Calculated properties

Crystal & Symmetry & Method & Net moment [μB per atom] \\
\hline
cubic CaInLi$_{2}$ & No. 225 & r²SCAN & 0.00 \\